* CuFe₂Cl₈ (space group C2/m): r²SCAN+U+rVV10 energy above hull 88 meV/atom, density 2.81 g/cm³
* SrZn₃ (space group Pmmn): r2SCAN absorption of a small sphere in water (400 to 700 nm) 27 μm²/μm³, absorption of a small sphere in water (700 to 1350 nm) 3.8 μm²/μm³
* zinc-blende GaAs (space group F-43m), As on Ga's site next to B on Ga's site: r2SCAN transition level above valence band (+2/+1) 0.12 eV, transition level above valence band (+1/0) 0.53 eV
* LaY7O12 (space group C2/c), Mg on Y's site, site 4b at 0 0.5 0: r²SCAN with HSE06 band edges emission width at 300 K (electron capture at charge 0) 0.66 eV